Computed values

Calculations on Au2 Bi2 Cs1 K3 (Pm) with DFT-r2SCAN yield a mean distance from Bi to its 2 nearest neighbours of 2.746 Å.